Computed values

Formula & Space group & Case & Functional & Result \\
\hline
rhombohedral CaMgTi2O6 & R3 & zinc interstitial defect (Zn(i)) & the study of a defect (r²SCAN, against HSE06's band edges) & defect formation energy for a midgap Fermi level, minimized over the allowed atomic chemical potentials 0.17 eV; interstitial E_f at EF = Eg/2 (elemental chemical potential) 0.17 eV \\
CuAu-ordered InGaP2 & P-4m2 & titanium substituting for indium (Ti(In)) & the study of a defect (r²SCAN, against HSE06's band edges) & defect formation energy for a midgap Fermi level, minimized over the allowed atomic chemical potentials 1.72 eV \\
tetragonal Ge3Si & P-4m2 & palladium interstitial defect (Pd(i)) & the study of a defect (r²SCAN, against HSE06's band edges) & defect formation energy for a midgap Fermi level, minimized over the allowed atomic chemical potentials 2.08 eV; interstitial E_f at EF = Eg/2 (elemental chemical potential) 1.05 eV \\
orthorhombic germanium diselenide (GeSe2) & Fdd2 & lithium interstitial defect (Li(i)) & the study of a defect (r²SCAN, against HSE06's band edges, with one trapped carrier's self-interaction removed) & defect formation energy for a midgap Fermi level, minimized over the allowed atomic chemical potentials 0.11 eV; interstitial E_f at EF = Eg/2 (elemental chemical potential) -1.91 eV \\
monoclinic Li2ZnGaAlS5 & C2 & phosphorus substituting for sulfur (P(S)) & the study of a defect (r²SCAN+rVV10, against HSE06's band edges, with one trapped carrier's self-interaction removed) & defect formation energy for a midgap Fermi level, minimized over the allowed atomic chemical potentials 0.64 eV \\
CuMg3AlTe5 & P21 & Ni on Cu's site & the study of a defect (r²SCAN+rVV10, against HSE06's band edges) & defect formation energy for a midgap Fermi level, minimized over the allowed atomic chemical potentials 0.86 eV \\
monoclinic K4Cu2Te2S & C2/c & nickel substituting for copper (Ni(Cu)) & the study of a defect (r²SCAN, against HSE06's band edges) & defect formation energy for a midgap Fermi level, minimized over the allowed atomic chemical potentials 0.85 eV \\
orthorhombic SrAg2SiSe4 & I222 & hydrogen interstitial defect (H(i)) & the study of a defect (r²SCAN+rVV10, against HSE06's band edges) & defect formation energy for a midgap Fermi level, minimized over the allowed atomic chemical potentials 1.40 eV \\
AgCuInGaTe4 & I-4 & interstitial Co & the study of a defect (r²SCAN+rVV10, against HSE06's band edges) & defect formation energy for a midgap Fermi level, minimized over the allowed atomic chemical potentials 1.93 eV; interstitial E_f at EF = Eg/2 (elemental chemical potential) 1.93 eV \\
orthorhombic Sc2SnSe4 & Pnma & hydrogen interstitial defect (H(i)) & the study of a defect (r²SCAN+rVV10, against HSE06's band edges) & defect formation energy for a midgap Fermi level, minimized over the allowed atomic chemical potentials 1.26 eV \\
rhombohedral Li4TaNb3O12 & R3 & tin substituting for tantalum (Sn(Ta)) & the study of a defect (r²SCAN, against HSE06's band edges, with one trapped carrier's self-interaction removed) & defect formation energy for a midgap Fermi level, minimized over the allowed atomic chemical potentials 0.64 eV \\
triclinic (NH4)3CsSn4Cl12 & P1 & sulfur substituting for chlorine (S(Cl)) & the study of a defect (r²SCAN+rVV10, against HSE06's band edges, with one trapped carrier's self-interaction removed) & defect formation energy for a midgap Fermi level, minimized over the allowed atomic chemical potentials 0.11 eV \\
orthorhombic KCuBeTiSe3S & Ama2 & phosphorus substituting for sulfur (P(S)) & the study of a defect (r²SCAN, against HSE06's band edges, with one trapped carrier's self-interaction removed) & defect formation energy for a midgap Fermi level, minimized over the allowed atomic chemical potentials 0.62 eV \\
In2S3 & I41/amd & Mn on In's site & the study of a defect (r²SCAN, against HSE06's band edges) & defect formation energy for a midgap Fermi level, minimized over the allowed atomic chemical potentials 0.29 eV; ΔHf of the defect at EF = E_VBM + Eg/2 on its energetically preferred site, in its most favorable growth limit 0.27 eV \\
triclinic TeSe3O & P1 & antimony substituting for tellurium (Sb(Te)) & the study of a defect (r²SCAN+rVV10, against HSE06's band edges, with one trapped carrier's self-interaction removed) & defect formation energy for a midgap Fermi level, minimized over the allowed atomic chemical potentials 0.06 eV \\
hexagonal Zn2Ti3O8 & P6_3mc & beryllium interstitial defect (Be(i)) & the study of a defect (r²SCAN, against HSE06's band edges, with one trapped carrier's self-interaction removed) & defect formation energy for a midgap Fermi level, minimized over the allowed atomic chemical potentials -2.26 eV; interstitial E_f at EF = Eg/2 (elemental chemical potential) -4.92 eV \\